DFT results

| Crystal | Symmetry | Functional | Remark | ΔHf [eV atom⁻¹] |
|---|---|---|---|---|
| Cs2CuIrCl6 | Fm-3m | AM05 | doubtful: it includes the strain energy of another functional's geometry | -0.97 |
| Sr2Pt(OH)8 | P21/c | DFT-r2SCAN | - | -1.52 |
| BaYAuTeSe2 | C2/m | r²SCAN+rVV10 | - | -1.63 |
| CdSn2Se3 | I4/mmm | DFT-PBEsol | - | -0.44 |
| Na2SrEuF8 | I-4m2, tetragonal | DFT-r2SCAN | - | -3.38 |
| RaHo2Th(OH)12 | P-6, hexagonal | DFT-r2SCAN | - | -2.02 |
| WRh2 | Cmcm | DFT-r2SCAN | - | -0.24 |
| Ni14RuIr | Amm2, orthorhombic | DFT-r2SCAN | - | 0.05 |
| Hf4BiSbP2 | P-6m2 | DFT-r2SCAN | - | -1.01 |
| BaSbTe2F | C2/m, monoclinic | r²SCAN-L | doubtful: it includes the strain energy of another functional's geometry | -1.67 |
| Li3Dy2ErS6 | C2/m, monoclinic | DFT-r2SCAN | - | -2.13 |
| Mn2Co5Ga3 | R-3m, rhombohedral | DFT-r2SCAN | - | -0.22 |
| CrNiSi | Pnma, orthorhombic | DFT-r2SCAN | - | -0.42 |
| LiTl3Zr2Se6 | C2/m, monoclinic | r²SCAN+rVV10 | - | -1.17 |
| Cs2CaCl2I2 | I4/mmm, tetragonal | MACE-MPA-0 (machine-learned potential) | - | -2.07 |
| SrSb2Te4 | P-3m1, trigonal | DFT-r2SCAN | - | -0.65 |